When ScInSiGeO7 in P1 is calculated with DFT (LDA), the unit cell volume (Z = 1) is 130.4 Å³.
We ran DFT-r2SCAN on AgAuGa2Se4 in I-4 and found that its unit cell volume is 394.8 Å³ and its number of formula units Z is 2.